Calculated properties

Ni$_{2}$Ba$_{2}$Ge$_{2}$N (space group #12) by r²SCAN → EFG V$_{zz}$ (N) -0.91 ×10²¹ V/m², EFG asymmetry parameter η at the N site 0.79, abs(C$_{Q}$) for N 0.448 MHz, highest-frequency N NQR line 0.424 MHz
I4/mcm Ta$_{2}$B (101)/P4$_{2}$/mnm TiO$_{2}$ (100) interface by r2SCAN+rVV10 with HSE06 band edges (remark: this method failed a lab check: a barrier's change between two metals on one substrate) → n-type barrier height 0.45 eV, p-type barrier height 2.92 eV